First-principles data

Mg₃₂Bi₁₅PO₇₂ (P3)
functional: r2SCAN
energy of formation: -2.1 eV per atom

Al₂Ba₃Ge₂ (Immm)
functional: r2SCAN
energy of formation: -0.6 eV per atom

AlMnCu₂O₄ (P-3m1)
functional: PBEsol
remark: doubtful
energy of formation: -1.7 eV per atom

Mo₄ErK₅O₁₆ (C2/c)
functional: r2SCAN
energy of formation: -2.5 eV per atom

Pt2Pd2In (Immm)
functional: HSE06
energy of formation: -0.4 eV per atom

Pb2FeWO6 (Fm-3m)
functional: PBEsol
energy of formation: -1.6 eV per atom

RuFeSb₄ (P2/m)
functional: r2SCAN
energy of formation: -0.1 eV per atom

Sn₃Zn₂CdO₉ (P3c1)
functional: r2SCAN
energy of formation: -1.7 eV per atom

Pt0.857Ti0.143Se2 (P-3m1), random alloy
functional: r2SCAN+rVV10
energy of formation: -0.5 eV per atom

IrMn₄Te₅ (P6₃/mmc)
functional: r2SCAN
energy of formation: -0.4 eV per atom

PbTi₂Zr₂Sb (I4mm)
functional: r2SCAN
energy of formation: -0.5 eV per atom

Mn₈O₁₃F₃ (P1)
functional: r2SCAN+U
energy of formation: -2.0 eV per atom